Calculated properties

MgBeSn2As4 (I-4) was studied in r²SCAN+SOC (remark: The undoped crystal's own electrons and holes change the coefficient by 10 μV/K or more up to 10¹⁸ per cm³ at 900 K, and the second set's often at heavier doping and lower temperature too. Those values hang on the gap, and on giving electrons and holes the same relaxation time. r2SCAN usually makes a gap too narrow. HSE06 gives these bands a gap of 1.20 eV), where its Sa (undoped, 600 K) equals -359 uV/K, its Sa (undoped, 900 K) equals -237 uV/K, its intrinsic Seebeck coefficient along the c axis at 600 K equals -122 uV/K and its intrinsic Seebeck coefficient along the c axis at 900 K equals 21 uV/K.
iridarsenite (IrAs2) was studied in r²SCAN+SOC (remark: The undoped crystal's own electrons and holes change the coefficient by 10 μV/K or more up to 10¹⁸ per cm³ at 900 K, and the second set's often at heavier doping and lower temperature too. Those values hang on the gap, and on giving electrons and holes the same relaxation time. r2SCAN usually makes a gap too narrow. HSE06 gives these bands a gap of 1.28 eV), where its Seebeck coefficient at zero doping and T = 600 K equals 381 uV/K and its Seebeck coefficient at zero doping and T = 900 K equals 253 uV/K.
Within r²SCAN+SOC, orthorhombic SrLuCuS3 (Cmcm) is found to have a Seebeck coefficient at zero doping and T = 900 K of -392 uV/K.
GeP7 (P21/c) was studied in r²SCAN+SOC (remark: The undoped crystal's own electrons and holes change the coefficient by 10 μV/K or more up to 10¹⁹ per cm³ at 900 K, and the second set's often at heavier doping and lower temperature too. Those values hang on the gap, and on giving electrons and holes the same relaxation time. r2SCAN usually makes a gap too narrow. HSE06 gives these bands a gap of 1.12 eV), where its thermopower S (undoped, best-conducting direction, 600 K) equals 309 uV/K, its thermopower S (undoped, best-conducting direction, 900 K) equals 296 uV/K, its 600 K undoped thermopower along the axis of second-highest σ equals 15 uV/K, its 900 K undoped thermopower along the axis of second-highest σ equals -45 uV/K, its Seebeck coeff. (intrinsic, 3rd most conductive direction, 600 K) equals -245 uV/K and its Seebeck coeff. (intrinsic, 3rd most conductive direction, 900 K) equals -154 uV/K.
Within r²SCAN+SOC, trigonal MgSb4Te7 (P-3m1) (remark: The undoped crystal's own electrons and holes change the coefficient by 10 μV/K or more up to 10¹⁸ per cm³ at 300 K, up to 10¹⁹ at 600 K and up to 10²⁰ at 900 K, and the second set's often at heavier doping and lower temperature too. Those values, of which some even have their sign reversed, hang on the gap, and on giving electrons and holes the same relaxation time. r2SCAN can close a real gap. HSE06 gives these bands a gap of 0.12 eV) is found to have a Seebeck coefficient at zero doping and T = 300 K of -23 uV/K.
Within HSE06+SOC, HfSiSe (P4/nmm) is found to have a Seebeck coefficient at zero doping and T = 300 K of -3 uV/K.
Within HSE06+SOC, Ba3Hf2Se7 (I4/mmm) is found to have a Sa (undoped, 600 K) of -697 uV/K, a Sa (undoped, 900 K) of -483 uV/K, an intrinsic Seebeck coefficient along the c axis at 600 K of 995 uV/K and an intrinsic Seebeck coefficient along the c axis at 900 K of 746 uV/K.
monoclinic RhSi (P21/c) was studied in r²SCAN+SOC (remark: The undoped crystal's own electrons and holes change the coefficient by 10 μV/K or more up to 10²⁰ per cm³ at 300 K, up to 10²¹ at 600 K and up to 10²¹ at 900 K, and the second set's often at heavier doping and lower temperature too. Those values, of which some even have their sign reversed, hang on the overlap, and on giving electrons and holes the same relaxation time. HSE06 gives these bands no gap), where its Seebeck coefficient at zero doping and T = 300 K equals -4 uV/K, its Seebeck coefficient at zero doping and T = 600 K equals -14 uV/K and its Seebeck coefficient at zero doping and T = 900 K equals -20 uV/K.
monoclinic SrAuScTe3 (P21/m) was studied in r²SCAN+SOC (remark: The undoped crystal's own electrons and holes change the coefficient by 10 μV/K or more up to 10¹⁹ per cm³ at 600 K and up to 10¹⁹ at 900 K, and the second set's often at heavier doping and lower temperature too. Those values hang on the gap, and on giving electrons and holes the same relaxation time. r2SCAN usually makes a gap too narrow. HSE06 gives these bands a gap of 0.57 eV), where its thermopower S (undoped, best-conducting direction, 300 K) equals 295 uV/K, its thermopower S (undoped, best-conducting direction, 600 K) equals 166 uV/K, its thermopower S (undoped, best-conducting direction, 900 K) equals 112 uV/K, its 300 K undoped thermopower along the axis of second-highest σ equals -266 uV/K, its 600 K undoped thermopower along the axis of second-highest σ equals -197 uV/K and its 900 K undoped thermopower along the axis of second-highest σ equals -167 uV/K.
Within r²SCAN+SOC, triclinic InPSe3S (P1) is found to have a Seebeck coefficient at zero doping and T = 900 K of -286 uV/K.
Within r²SCAN+SOC, AgCuIn2S4 (I-4) (remark: The undoped crystal's own electrons and holes change the coefficient by 10 μV/K or more up to 10¹⁹ per cm³ at 600 K and up to 10¹⁹ at 900 K, and the second set's often at heavier doping and lower temperature too. Those values, of which some even have their sign reversed, hang on the gap, and on giving electrons and holes the same relaxation time. r2SCAN usually makes a gap too narrow. HSE06 gives these bands a gap of 1.26 eV) is found to have a Seebeck coefficient at zero doping and T = 300 K of -594 uV/K, a Seebeck coefficient at zero doping and T = 600 K of -288 uV/K and a Seebeck coefficient at zero doping and T = 900 K of -192 uV/K.
orthorhombic Sr2MgBi2 (Cmc21) was studied in r²SCAN+SOC (remark: The undoped crystal's own electrons and holes change the coefficient by 10 μV/K or more up to 10¹⁸ per cm³ at 600 K and up to 10¹⁹ at 900 K, and the second set's often at heavier doping and lower temperature too. Those values hang on the gap, and on giving electrons and holes the same relaxation time. r2SCAN usually makes a gap too narrow. HSE06 gives these bands a gap of 0.47 eV), where its Seebeck coefficient at zero doping and T = 600 K equals -149 uV/K and its Seebeck coefficient at zero doping and T = 900 K equals -111 uV/K.
orthorhombic YAlSi (Cmcm) was studied in r²SCAN+SOC (remark: The undoped crystal's own electrons and holes change the coefficient by 10 μV/K or more up to 10²¹ per cm³ at 300 K, up to 10²¹ at 600 K and up to 10²¹ at 900 K, and the second set's often at heavier doping and lower temperature too. Those values hang on the overlap, and on giving electrons and holes the same relaxation time. r2SCAN can close a real gap), where its Seebeck coefficient at zero doping and T = 300 K equals 4 uV/K, its Seebeck coefficient at zero doping and T = 600 K equals 7 uV/K and its Seebeck coefficient at zero doping and T = 900 K equals 9 uV/K.
W3MoSe8 (P-6m2) was studied in r²SCAN+SOC (remark: The undoped crystal's own electrons and holes change the coefficient by 10 μV/K or more up to 10¹⁸ per cm³ at 900 K, and the second set's often at heavier doping and lower temperature too. Those values hang on the gap, and on giving electrons and holes the same relaxation time. r2SCAN usually makes a gap too narrow. HSE06 gives these bands a gap of 1.30 eV), where its Sa (undoped, 600 K) equals -67 uV/K and its Sa (undoped, 900 K) equals 5 uV/K.
orthorhombic PbSn3Te4 (Cmmm) was studied in r²SCAN+SOC (remark: The undoped crystal's own electrons and holes change the coefficient by 10 μV/K or more up to 10¹⁸ per cm³ at 300 K, up to 10¹⁹ at 600 K and up to 10²⁰ at 900 K, and the second set's often at heavier doping and lower temperature too. Those values hang on the gap, and on giving electrons and holes the same relaxation time. r2SCAN usually makes a gap too narrow. HSE06 gives these bands a gap of 0.05 eV), where its Seebeck coefficient at zero doping and T = 300 K equals 34 uV/K, its Seebeck coefficient at zero doping and T = 600 K equals 50 uV/K and its Seebeck coefficient at zero doping and T = 900 K equals 68 uV/K.
Within HSE06+SOC, monoclinic CuGaOS (P21/c) is found to have a thermopower S (undoped, best-conducting direction, 900 K) of -666 uV/K, a 900 K undoped thermopower along the axis of second-highest σ of -395 uV/K and a Seebeck coeff. (intrinsic, 3rd most conductive direction, 900 K) of -471 uV/K.